When tetragonal Pt5CdP (platinum cadmium phosphide) (space group P4/mmm, No. 123) is calculated with r2SCAN, the conventional cell volume is 109.9 Å³ and the number of atoms in the cell is 7. When rhombohedral Ti3Mo3Sb2 (titanium molybdenum antimonide) (space group R32, No. 155) is calculated with PET-OMat-S (machine-learned potential), the conventional cell volume (hexagonal axes, 24 atoms) is 406.2 Å³. When tetragonal intermetallic CrIr4 (space group I4/m, No. 87) is calculated with PBEsol, the conventional cell volume (10 atoms) is 135.4 Å³. We ran PBEsol on rhombohedral Zn5S2Se3 (space group R-3m, No. 166) and found that its conventional cell volume (hexagonal axes) is 518.2 Å³ and its number of formula units Z is 3. We ran r2SCAN on tetragonal intermetallic VRh3Ga2 (space group P4/mmm, No. 123) and found that its conventional cell volume is 80.95 Å³, its number of formula units Z is 1 and its volume per atom is 13.49 Å³. When orthorhombic Cr6C (chromium carbide) (space group Cmcm, No. 63) is calculated with r2SCAN, the conventional cell volume (28 atoms) is 292.9 Å³. We ran PET-OMat-S (machine-learned potential) on Mo3FeAl2C2 (space group Cm) and found that its conventional cell volume is 203.1 Å³ and its number of atoms in the cell is 16. We ran r2SCAN on Tb4GaSbS9 (space group Aea2) and found that its conventional cell volume is 2660 Å³ and its number of atoms in the cell is 120. We ran r2SCAN on monoclinic CaO4 (calcium oxide) (space group C2/c, No. 15) and found that its conventional cell volume (20 atoms) is 219.4 Å³. When tetragonal intermetallic YHfZn2 (space group P4/mmm, No. 123) is calculated with r2SCAN+SOC, the conventional cell volume is 79.46 Å³ and the number of formula units Z is 1. We ran r2SCAN on tetragonal intermetallic Cu7Be6 (space group I4/mmm, No. 139) and found that its conventional cell volume is 252.2 Å³ and its number of formula units Z is 2. When rhombohedral YInSe2 (yttrium indium selenide) (space group R-3m, No. 166) is calculated with r2SCAN+SOC, the conventional cell volume (hexagonal axes) is 343.2 Å³ and the number of formula units Z is 3. When monoclinic NbZrNO3 (space group P2_1, No. 4) is calculated with PBEsol, the conventional cell volume is 133.9 Å³ and the number of formula units Z is 2. We ran r2SCAN on trigonal ScNi2P2 (scandium nickel phosphide) (space group P-3m1, No. 164) and found that its conventional cell volume is 71.67 Å³, its number of formula units Z is 1 and its volume per atom is 14.33 Å³. When monoclinic ordered Hf0.8Zr0.2O2 (space group C2/m, No. 12) is calculated with SevenNet-l3i5 (machine-learned potential), the conventional cell volume is 329.9 Å³ and the number of atoms in the cell is 30. We ran r2SCAN+SOC on HfZr3Ta4N4 (space group I4mm) and found that its conventional cell volume is 344.7 Å³, its number of formula units Z is 2 and its volume per atom is 14.36 Å³. We ran r2SCAN on tetragonal intermetallic WBe12 (space group I4/mmm, No. 139) and found that its conventional cell volume is 217.1 Å³ and its number of formula units Z is 2. When orthorhombic Co2Nb2GeSi (space group Pmc2_1, No. 26) is calculated with PET-OMat-S (machine-learned potential), the conventional cell volume is 166.7 Å³ and the number of formula units Z is 2. We ran HSE06+D3 on tetragonal Sm2O2Te (space group I4/mmm, No. 139) and found that its conventional cell volume (10 atoms) is 194.7 Å³. When tetragonal NbCs2Cl4I2 (space group I4/mmm, No. 139) is calculated with LDA, the conventional cell volume (Z = 2) is 555.4 Å³. When MgHg3Te4 (space group P-43m) is calculated with r2SCAN+rVV10, the conventional cell volume (8 atoms) is 275.1 Å³ and the volume per atom is 34.39 Å³. We ran r2SCAN on monoclinic Tl2Ca2O5 (thallium calcium oxide) (space group C2/m, No. 12) and found that its conventional cell volume is 510.5 Å³ and its number of atoms in the cell is 36. When Fe3Co (space group R-3m) is calculated with MACE-MPA-0 (machine-learned potential), the conventional cell volume (hexagonal axes, Z = 3) is 141.1 Å³ and the volume per atom is 11.76 Å³. When orthorhombic LiAlC (lithium aluminum carbide) (space group Pnma, No. 62) is calculated with r2SCAN+rVV10, the conventional cell volume (Z = 4) is 119.5 Å³. When cubic perovskite calcium manganate is calculated with PET-OMat-S (machine-learned potential), the conventional cell volume is 54.77 Å³, the number of formula units Z is 1 and the volume per atom is 10.95 Å³. We ran PBEsol on monoclinic ScMnCl5 (scandium manganese chloride) (space group C2/c, No. 15) and found that its conventional cell volume is 764.4 Å³, its number of atoms in the cell is 28 and its volume per atom is 27.30 Å³. When hexagonal intermetallic BaCu (space group P6_3/mmc, No. 194) is calculated with r2SCAN+rVV10, the conventional cell volume (Z = 4) is 278.6 Å³ and the volume per atom is 34.82 Å³. We ran rev-vdW-DF2 on hexagonal rhenium tetraboride (ReB4) (space group P6_3/mmc, No. 194) and found that its conventional cell volume is 80.40 Å³ and its number of formula units Z is 2. We ran r2SCAN on tetragonal In2GaAl2N5 (indium gallium aluminum nitride) (space group I-4m2, No. 119) and found that its conventional cell volume is 250.5 Å³ and its number of formula units Z is 2. When monoclinic BiLi2AsO6 (space group C2, No. 5) is calculated with r2SCAN, the conventional cell volume is 226.0 Å³ and the number of atoms in the cell is 20. When TiGe3O8 (space group P-4m2) is calculated with r2SCAN+rVV10, the conventional cell volume is 145.3 Å³ and the number of formula units Z is 1. When CsCl-type MnNi is calculated with PBE, the conventional cell volume is 24.87 Å³ and the number of formula units Z is 1.